Formula  Space group  Functional  Mean Bader charge on lanthanum atoms [e]  Mean Bader charge on nickel atoms [e]  Mean Bader charge on germanium atoms [e]
LaNi2Ge  P6_3/mmc, hexagonal  DFT (r2SCAN)  1.45  -0.49  -0.46